Computed values

crystal, symmetry, theory, result
Mg3CdH8, #65, SevenNet-0 (machine-learned potential), unit cell volume 245.0 Å³; number of formula units Z 2
NaSbSe2, #9, r2SCAN+rVV10, unit cell volume (Z = 4) 434.9 Å³
CuIrTeSe3, P21, DFT-r2SCAN, unit cell volume 240.5 Å³; number of formula units Z 2; volume per atom 20.04 Å³
NbNi2Ir, #59, DFT-r2SCAN, volume of the conventional unit cell (8 atoms) 104.6 Å³